DFT results

## CeUPu2N4 in P2/m
r2SCAN results
energy above hull: 0.0 meV/atom
cohesive energy: 6.00 eV/atom
states at Fermi level: 0.47 per eV per atom
unenhanced Sommerfeld coefficient: 8.80 mJ/(mol K²)
density: 12.47 g/cm³
formation energy with spin-orbit coupling: -1.641 eV/atom

## MnU2N3 in Immm
r2SCAN results
energy above hull: 2 meV/atom
cohesive energy: 6.14 eV/atom
states at Fermi level: 0.53 per eV per atom
unenhanced Sommerfeld coefficient: 7.50 mJ/(mol K²)
density: 12.26 g/cm³
formation energy with spin-orbit coupling: -1.411 eV/atom
measured: density 12.587 g/cm³ (from lattice constants)

## Cs3Mn2InBr9 in P-3m1
r2SCAN+U+rVV10 results
energy above hull: 47 meV/atom
states at Fermi level: 0.20 per eV per atom
unenhanced Sommerfeld coefficient: 6.9 mJ/(mol K²)
density: 4.57 g/cm³

## MgMnInS4 in Imma
r2SCAN results
energy above hull: 52 meV/atom
cohesive energy: 3.78 eV/atom
states at Fermi level: 0.17 per eV per atom
unenhanced Sommerfeld coefficient: 2.73 mJ/(mol K²)
density: 3.64 g/cm³

## MgPd6Sb2 in P-62m
r2SCAN results
energy above hull: 62 meV/atom
cohesive energy: 3.96 eV/atom
states at Fermi level: 0.35 per eV per atom
unenhanced Sommerfeld coefficient: 7.29 mJ/(mol K²)
density: 10.07 g/cm³
formation energy with spin-orbit coupling: -0.463 eV/atom

## Ba2PtZn6 in P-3m1
r2SCAN results
energy above hull: 134 meV/atom
cohesive energy: 2.35 eV/atom
states at Fermi level: 0.54 per eV per atom
unenhanced Sommerfeld coefficient: 11.52 mJ/(mol K²)
density: 7.02 g/cm³
formation energy with spin-orbit coupling: -0.280 eV/atom

## CoPdGe2 in Pmc2_1
r2SCAN results
energy above hull: 10 meV/atom
cohesive energy: 4.40 eV/atom
states at Fermi level: 0.15 per eV per atom
unenhanced Sommerfeld coefficient: 1.40 mJ/(mol K²)
density: 8.88 g/cm³

## La2Ru2Ga3 in P-1
r2SCAN results
energy above hull: 50 meV/atom
cohesive energy: 4.71 eV/atom
states at Fermi level: 0.48 per eV per atom
unenhanced Sommerfeld coefficient: 7.91 mJ/(mol K²)
density: 8.00 g/cm³

## GdNi2Si2 in I4/mmm
r2SCAN results
energy above hull: 0.0 meV/atom
cohesive energy: 5.37 eV/atom
states at Fermi level: 0.64 per eV per atom
unenhanced Sommerfeld coefficient: 7.60 mJ/(mol K²)
density: 7.32 g/cm³

## NpSbTe in P4/nmm
r2SCAN+rVV10 results
energy above hull: 0.0 meV/atom
cohesive energy: 4.52 eV/atom
states at Fermi level: 0.15 per eV per atom
unenhanced Sommerfeld coefficient: 1.05 mJ/(mol K²)
density: 9.28 g/cm³
formation energy with spin-orbit coupling: -1.053 eV/atom

## KPu3Cl8 in Pm-3m
r2SCAN+rVV10 results
energy above hull: 0.0 meV/atom
cohesive energy: 4.31 eV/atom
states at Fermi level: 0.95 per eV per atom
unenhanced Sommerfeld coefficient: 27.0 mJ/(mol K²)
density: 5.41 g/cm³
formation energy with spin-orbit coupling: -2.367 eV/atom

## La3AuGe3 in Imm2
r2SCAN results
energy above hull: 46 meV/atom
cohesive energy: 4.75 eV/atom
states at Fermi level: 0.40 per eV per atom
unenhanced Sommerfeld coefficient: 6.58 mJ/(mol K²)
density: 7.58 g/cm³
formation energy with spin-orbit coupling: -0.923 eV/atom

## La2IrPdSi4 in Amm2
r2SCAN results
energy above hull: 17 meV/atom
cohesive energy: 5.68 eV/atom
states at Fermi level: 0.43 per eV per atom
unenhanced Sommerfeld coefficient: 8.00 mJ/(mol K²)
density: 7.30 g/cm³
formation energy with spin-orbit coupling: -0.957 eV/atom

## Rh2CrAl in Fm-3m
r2SCAN results
energy above hull: 17 meV/atom
cohesive energy: 5.13 eV/atom
states at Fermi level: 1.03 per eV per atom
unenhanced Sommerfeld coefficient: 9.72 mJ/(mol K²)
density: 8.72 g/cm³

## Ba2AlNpS6 in Fm-3m
r2SCAN results
energy above hull: 126 meV/atom
cohesive energy: 4.80 eV/atom
states at Fermi level: 0.17 per eV per atom
unenhanced Sommerfeld coefficient: 4.1 mJ/(mol K²)
density: 4.97 g/cm³
formation energy with spin-orbit coupling: -1.835 eV/atom

## La4Ga3Ge in Pmm2
r2SCAN results
energy above hull: 15 meV/atom
cohesive energy: 4.29 eV/atom
states at Fermi level: 0.62 per eV per atom
unenhanced Sommerfeld coefficient: 11.60 mJ/(mol K²)
density: 6.24 g/cm³

## La2Cu2Zn15 in R-3m
r2SCAN results
energy above hull: 34 meV/atom
cohesive energy: 2.26 eV/atom
states at Fermi level: 0.38 per eV per atom
unenhanced Sommerfeld coefficient: 16.9 mJ/(mol K²)
density: 7.55 g/cm³

## Y3MnPd12 in P4/mmm
r2SCAN results
energy above hull: 15 meV/atom
cohesive energy: 4.79 eV/atom
states at Fermi level: 0.56 per eV per atom
unenhanced Sommerfeld coefficient: 21.1 mJ/(mol K²)
density: 9.99 g/cm³

## TiMn6Ge6 in P6/mmm
r2SCAN results
energy above hull: 31 meV/atom
cohesive energy: 3.86 eV/atom
states at Fermi level: 0.30 per eV per atom
unenhanced Sommerfeld coefficient: 9.4 mJ/(mol K²)
density: 7.47 g/cm³

## La3Ni3Bi4 in I-43d
r2SCAN results
energy above hull: 83 meV/atom
cohesive energy: 4.19 eV/atom
states at Fermi level: 0.94 per eV per atom
unenhanced Sommerfeld coefficient: 22.1 mJ/(mol K²)
density: 9.61 g/cm³
formation energy with spin-orbit coupling: -0.691 eV/atom

## HfZrCu2 in P4/mmm
r2SCAN results
energy above hull: 54 meV/atom
cohesive energy: 5.08 eV/atom
states at Fermi level: 0.62 per eV per atom
unenhanced Sommerfeld coefficient: 5.84 mJ/(mol K²)
density: 9.64 g/cm³
formation energy with spin-orbit coupling: -0.122 eV/atom

## ScNbAs2 in R3m
r2SCAN results
energy above hull: 76 meV/atom
cohesive energy: 5.17 eV/atom
states at Fermi level: 0.04 per eV per atom
unenhanced Sommerfeld coefficient: 0.36 mJ/(mol K²)
density: 6.28 g/cm³

## Tl5Os2Br12 in P-1
r2SCAN+rVV10 results
energy above hull: 114 meV/atom
cohesive energy: 2.99 eV/atom
states at Fermi level: 0.39 per eV per atom
unenhanced Sommerfeld coefficient: 17.3 mJ/(mol K²)
density: 6.07 g/cm³
formation energy with spin-orbit coupling: -0.490 eV/atom

## HfTiMnRh in F-43m
r2SCAN results
energy above hull: 90 meV/atom
cohesive energy: 5.41 eV/atom
states at Fermi level: 0.24 per eV per atom
unenhanced Sommerfeld coefficient: 2.28 mJ/(mol K²)
density: 10.54 g/cm³
formation energy with spin-orbit coupling: -0.483 eV/atom

## Ca3Au in Cmcm
r2SCAN results
energy above hull: 10 meV/atom
cohesive energy: 2.91 eV/atom
states at Fermi level: 0.85 per eV per atom
unenhanced Sommerfeld coefficient: 8.04 mJ/(mol K²)
density: 3.99 g/cm³
formation energy with spin-orbit coupling: -0.504 eV/atom

## Ca2LaAu in Cmcm
r2SCAN results
energy above hull: 55 meV/atom
cohesive energy: 3.32 eV/atom
states at Fermi level: 0.99 per eV per atom
unenhanced Sommerfeld coefficient: 9.32 mJ/(mol K²)
density: 5.18 g/cm³
formation energy with spin-orbit coupling: -0.457 eV/atom

## TaRe3Be8 in P3m1
r2SCAN results
energy above hull: 3 meV/atom
cohesive energy: 5.52 eV/atom
states at Fermi level: 0.22 per eV per atom
unenhanced Sommerfeld coefficient: 6.4 mJ/(mol K²)
density: 11.12 g/cm³
formation energy with spin-orbit coupling: -0.428 eV/atom

## Ca3InGa in Cmcm
r2SCAN results
energy above hull: 74 meV/atom
cohesive energy: 2.72 eV/atom
states at Fermi level: 0.41 per eV per atom
unenhanced Sommerfeld coefficient: 4.80 mJ/(mol K²)
density: 3.41 g/cm³

## CoTi3Se6 in R-3
r2SCAN results
energy above hull: 6 meV/atom
cohesive energy: 4.56 eV/atom
states at Fermi level: 0.44 per eV per atom
unenhanced Sommerfeld coefficient: 10.3 mJ/(mol K²)
density: 5.64 g/cm³

## Pd2CuAg6 in C2/m
r2SCAN results
energy above hull: 62 meV/atom
cohesive energy: 3.27 eV/atom
states at Fermi level: 0.29 per eV per atom
unenhanced Sommerfeld coefficient: 6.03 mJ/(mol K²)
density: 10.6 g/cm³

## AuGaSn2 in R3m
r2SCAN results
energy above hull: 141 meV/atom
cohesive energy: 3.18 eV/atom
states at Fermi level: 0.41 per eV per atom
unenhanced Sommerfeld coefficient: 3.84 mJ/(mol K²)
density: 8.75 g/cm³
formation energy with spin-orbit coupling: 0.016 eV/atom

## Sc2FeIr9 in P4/mmm
r2SCAN results
energy above hull: 27 meV/atom
cohesive energy: 6.87 eV/atom
states at Fermi level: 0.86 per eV per atom
unenhanced Sommerfeld coefficient: 24.5 mJ/(mol K²)
density: 17.75 g/cm³
formation energy with spin-orbit coupling: -0.466 eV/atom